Calculated properties

| formula | symmetry | case | theory | remark | result |
|---|---|---|---|---|---|
| SbS glass (atomic ratio Sb:S = 38:62) | - | - | r2SCAN+rVV10 | a learned potential made the glass | mass density ρ_m 3.982 g/cm³; mean number of nearest neighbours 2.55; average nearest-neighbor bond length 2.494 Å; E_form -0.182 eV/atom |
| LaNiB | I41/acd | - | r2SCAN | - | mass per unit volume 6.83 g/cm³; signed distance to the hull of all other phases (positive above) 15 meV atom⁻¹; cohesive energy per atom 5.34 eV/atom; density of states at the Fermi energy 0.70 per eV per atom |
| C6H5PO3 | P21/m | pressurized to 1 GPa | HSE06+D3 | - | mass per unit volume 1.683 g/cm³; average nearest-neighbour interatomic distance 1.160 Å; mean distance between the phosphorus site and the 3 closest atoms 1.612 Å |
| Mn5GaN2 | Cmmm | - | r2SCAN | - | mass per unit volume 6.47 g/cm³; signed distance to the hull of all other phases (positive above) 11 meV atom⁻¹; cohesive energy per atom 4.00 eV/atom; density of states at the Fermi energy 0.56 per eV per atom |